## CsSnBiI5Br (Cc)
DFT-PBEsol results
cell volume (36 atoms): 1538 Å³

## AgCd2AlTe4 (#121)
HSE06+D3 results
volume of the conventional unit cell: 500.8 Å³
number of atoms in the cell: 16

## TiTaGe2Si2 (#5)
vdW-DF-cx results
cell volume V: 182.3 Å³
number of formula units Z: 2
volume per atom: 15.19 Å³

## BaMo2O5 (#12)
PET-OMat-S (machine-learned potential) results
unit cell volume (48 atoms): 688.4 Å³
volume per atom: 14.34 Å³

## CaIrPtO6 (#149)
DFT-PBEsol results
cell volume V (Z = 1): 115.2 Å³

## Ca2CdO3 (#164)
SevenNet-0 (machine-learned potential) results
unit cell volume (6 atoms): 83.86 Å³
volume per atom: 13.98 Å³

## Ba4Pd (#221)
HISS results
unit cell volume (Z = 1): 275.3 Å³
volume per atom: 55.05 Å³

## YbAgSb (#62)
DFT (r2SCAN) results
unit cell volume: 291.8 Å³
number of atoms in the cell: 12

## beta-manganese pyrovanadate (#12)
DFT-PBEsol results
unit cell volume: 264.5 Å³
number of formula units Z: 2

## PtNi3Si4 (#146)
PET-OMAD-S (machine-learned potential) results
unit cell volume (hexagonal axes, Z = 3): 288.7 Å³
volume per atom: 12.03 Å³

## Tl4Ge8S3 (#166)
r2SCAN+rVV10 results
cell volume (hexagonal axes, 45 atoms): 1161 Å³
volume per atom: 25.81 Å³

## La2H3O (#224)
r2SCAN+rVV10 results
unit cell volume: 180.6 Å³
number of formula units Z: 2